First-principles data

- La2SbSe in P4/mmm: r2SCAN+D3(BJ) calculated electronic band gap 0.0 eV
- Sr14Sn3As12 in R3: HSE06 calculated electronic band gap 1.5 eV
- LiLa2MoO6 in P2_1/c: HSE06 calculated electronic band gap 1.7 eV
- calcite-type scandium borate: HSE06 calculated electronic band gap 6.3 eV
- BaMn3Cr4O12 in Im-3: HSE06 calculated electronic band gap 0.0 eV
- silicon telluride in C2/c: rev-vdW-DF2 calculated electronic band gap 1.0 eV [measured: Si2Te3 (hexagonal, P-31c): band gap 1.89 eV]
- Ba2YMn3O7 in Pmmm: HSE06 calculated electronic band gap 0.0 eV
- Sn5GeC4 in Imm2: HISS calculated electronic band gap 0.0 eV
- UAuGa in P6_3/mmc: r2SCAN calculated electronic band gap 0.0 eV
- indium niobate in C2/m: HSE06 calculated electronic band gap 5.1 eV
- C12H8CuIN2 in P-1: r2SCAN+rVV10 calculated electronic band gap 0.9 eV
- ZnIn2SnP4 in I-42m: DD-r2SCANH with spin-orbit coupling calculated electronic band gap 1.5 eV
- Sr2GaGeP in P21/m: r2SCAN calculated electronic band gap 0.2 eV
- Cs2Na2HfS4 in C222: PBEsol calculated electronic band gap 3.0 eV
- FeMgIn3 in Pm-3m: AM05 (remark: not the ground state; doubtful) calculated electronic band gap 0.0 eV
- HfSnS2 in R-3m: HSE06 calculated electronic band gap 0.0 eV